cubic TiC (100)/orthorhombic GeSe (100) stack by r²SCAN+rVV10 → shortest distance across 2.81 Å, interface dipole 0.08 eV
Cmcm NiB(110) on R-3m KHoS2(10-14) by r²SCAN+rVV10 → shortest distance across 2.26 Å, interface dipole 1.32 eV
fcc Au (100)/cubic InSb (100) stack by r²SCAN+rVV10 → shortest distance across 2.70 Å, interface dipole 0.165 eV
hexagonal Zn (0001)/orthorhombic Cs₂P₃ (111) stack by r²SCAN+rVV10 → shortest distance across 2.46 Å, interface dipole 1.81 eV